Computed values

ZnAl₂S₄ (zinc thioaluminate) (space group #227), S interstitial by r2SCAN with HSE06 band edges → unpaired electron number in the q = +3 state 1, unpaired electron number in the q = +2 state 0.00, unpaired electron number in the q = +1 state 1, unpaired electron number in the q = 0 state 0.00
Ca₅(BO₃)₃F (space group #8), B-site vacancy, site 2a at 0.35 0 0.68 by r2SCAN with HSE06 band edges → unpaired electron number in the q = +2 state 1, unpaired electron number in the q = +1 state 0.00, unpaired electron number in the q = -1 state 0.00, unpaired electron number in the q = -2 state 1, unpaired electron number in the q = -3 state 0.00
Cu₂In₂Se₃S (space group #5), antisite Cu on the In sublattice by r2SCAN with HSE06 band edges (remark: further charges may be stable) → unpaired electron number in the q = 0 state 2, unpaired electron number in the q = -2 state 0.00
V₂O₃(SeO₄)₂ (space group #15), O interstitial by r2SCAN with HSE06 band edges (remark: further charges may be stable) → unpaired electron number in the q = +2 state 2, unpaired electron number in the q = +1 state 1, unpaired electron number in the q = 0 state 2
Cu₃Ga₃Te₄Se₂ (space group #5), antisite Cu on the Ga sublattice, site 4c at 0.21 0.99 0.47 by r2SCAN+rVV10 with HSE06 band edges → unpaired electron number in the q = -1 state 1, unpaired electron number in the q = -2 state 0.00
SrBi₆O₄(PO₄)₄ (space group #2), vanadium on the Bi site, site 2i at 0.33 0.13 0.51 by r2SCAN with HSE06 band edges → unpaired electron number in the q = +2 state 0.00, unpaired electron number in the q = +1 state 1, unpaired electron number in the q = 0 state 2, unpaired electron number in the q = -1 state 3, unpaired electron number in the q = -2 state 4
Mg₃HgS₄ (space group #31), N on the S site, site 4b at 0.24 0.34 0.13 by r2SCAN with HSE06 band edges (remark: further charges may be stable) → unpaired electron number in the q = +3 state 0.00, unpaired electron number in the q = +2 state 1, unpaired electron number in the q = +1 state 0.00, unpaired electron number in the q = -1 state 0.00
ZrF₄ (zirconium fluoride) (space group #14), Nb on the Zr site by r2SCAN with HSE06 band edges → unpaired electron number in the q = +1 state 0.00, unpaired electron number in the q = 0 state 1
NdBi₂O₄I (space group #123), O-site vacancy by r2SCAN with HSE06 band edges (remark: further charges may be stable) → unpaired electron number in the q = +2 state 0.00, unpaired electron number in the q = +1 state 1
Ba₂Sc₂(B₂O₅)(BO₃)₂ (space group #15), K on the Ba site by r2SCAN with HSE06 band edges (remark: further charges may be stable) → unpaired electron number in the q = 0 state 1, unpaired electron number in the q = -1 state 0.00
orthorhombic beryllium silicon nitride (space group #33), antisite Si on the N sublattice, site 4a at 0.08 0.62 0.37 by r2SCAN with HSE06 band edges (remark: further charges may be stable) → unpaired electron number in the q = +3 state 0.00, unpaired electron number in the q = +2 state 1, unpaired electron number in the q = +1 state 0.00, unpaired electron number in the q = 0 state 1, unpaired electron number in the q = -1 state 0.00
Au(SeO₃)Cl (space group #2), N on the O site, site 2i at 0.09 0.0 0.68 by r2SCAN+rVV10 with HSE06 band edges → unpaired electron number in the q = +1 state 0.00, unpaired electron number in the q = 0 state 1, unpaired electron number in the q = -1 state 0.00